Simulation summary

Formula & Space group & Case & Method & WF [eV] \\
\hline
(010) orthorhombic FeCo$_2$Si$_3$ surface & Pnma, #62 & - & r2SCAN meta-GGA & 4.51 \\
Zr2Sb & I4/mmm & (110) surface & r2SCAN meta-GGA & 3.68 \\
(210) tetragonal PtPb$_3$Bi surface & P4$_2$/mnm, #136 & Pb-terminated, with 2 Pb, Bi, half a layer of Pb, Bi, Pt, Pt, half a layer of Pb and Bi beneath & r2SCAN+rVV10 & 3.90 \\
(10-11) hexagonal Ta$_4$Ni$_3$B$_2$ surface & P-62m, #189 & - & r2SCAN meta-GGA & 4.27 \\
(010) monoclinic La$_2$CoAg surface & P2$_1$/m, #11 & film 8.9 angstroms in thickness & HSE06 hybrid DFT & 2.63 \\
(010) orthorhombic Au$_6$Ag$_2$Ge surface & Cmmm, #65 & film 14.1 angstroms in thickness & r2SCAN+SOC & 4.94 \\
(211) cubic Cs$_9$Tl$_4$O$_3$ surface & I23, #197 & Tl-terminated, with 2 Cs beneath & r2SCAN meta-GGA & 1.69 \\
Hf3Cu4Ga4 & Immm & (010) surface & r2SCAN meta-GGA & 4.53 \\
(101) D023-ZrGa$_3$ surface & - & terminated by half a layer of Ga, with Ga, Ga and Zr beneath & r2SCAN meta-GGA & 4.35 \\
(100) tetragonal Ti$_4$VIr$_3$ surface & I4/mmm, #139 & film 10.8 angstroms in thickness & DFT (PBEsol) & 4.55 \\
YCo4B4 & P42/nmc & (001) surface, ending in Y over 2 Co & r2SCAN meta-GGA & 2.29 \\
(1-10) triclinic CaAs$_2$P surface & P-1, #2 & - & r2SCAN meta-GGA & 4.81 \\
(221) triclinic Mg$_4$VN$_4$ surface & P-1, #2 & N-terminated, with MgVN beneath & r2SCAN meta-GGA & 3.20 \\
(10-10) trigonal Mg$_6$Pt$_2$Ag surface & P-3m1, #164 & film 4.0 angstroms in thickness & HSE06 hybrid DFT & 3.09 \\
(0001) hexagonal CaAuSb surface & P6$_3$mc, #186 & Au-terminated, with Sb beneath & r2SCAN meta-GGA & 5.09 \\
(10-11) hexagonal Co$_3$GaGe$_2$ surface & P6/mmm, #191 & Ge-terminated, with CoGa beneath & r2SCAN meta-GGA & 4.78 \\
(001) tetragonal Hf$_3$Os$_2$Sb$_2$ surface & I4/mmm, #139 & - & r2SCAN meta-GGA & 4.79 \\
(001) monoclinic Sr$_2$Ca$_3$Ag$_2$ surface & C2/m, #12 & terminated by half a layer of Ca, with Sr beneath & r2SCAN meta-GGA & 2.72 \\
PrPdPb & P-62m & (0001) surface, ending in Pr3Pd over Pd2Pb3 & r2SCAN meta-GGA & 2.87 \\
LaIrIn4 & Cmcm & (112) surface, ending in In over Ir & r2SCAN meta-GGA & 3.95 \\
(001) monoclinic EuGa surface & C2/m, #12 & film 5.2 angstroms in thickness & HISS & 2.54 \\
(001) orthorhombic SrCaCuGeSi$_2$ surface & Fmmm, #69 & Ge-terminated, with Cu beneath & r2SCAN meta-GGA & 4.95 \\
(110) orthorhombic cobalt diselenide surface & - & Se-terminated, with 2 Co beneath & r2SCAN meta-GGA & 5.00 \\
(110) pyrite iridium dioxide surface & - & O-terminated, with Ir$_2$O$_2$ beneath & r2SCAN meta-GGA & 5.29 \\